[r2SCAN+rVV10] monoclinic P2O2F4 (No. 11): net moment = 0.00 μB/formula unit
[r2SCAN+D4] tetragonal Nb5S2 (No. 139): net magnetic moment = 0.00 μB per formula unit
[r2SCAN] orthorhombic PbSe (lead(II) selenide) (No. 63): magnetic moment = 0.00 μB/formula unit
[r2SCAN+U] Mn2O(PO4) (P-1): M_tot per f.u. = 0.00 μB